monoclinic Ag<sub>3</sub>ScAl<sub>2</sub>O<sub>6</sub> in C2/m by DFT-r2SCAN => volume of the conventional unit cell (24 atoms) 284.9 Å³
trigonal Zn<sub>2</sub>SeTe in P3m1 by PET-OMat-S+D3(BJ) (machine-learned potential) => volume of the conventional unit cell (4 atoms) 101.8 Å³, volume per atom 25.46 Å³
ScZrN2 in P63/mmc by DFT-r2SCAN => volume of the conventional unit cell 93.68 Å³, number of formula units Z 2, volume per atom 11.71 Å³
orthorhombic Ir in Cmcm by DFT-r2SCAN => volume of the conventional unit cell 57.05 Å³, number of atoms in the cell 4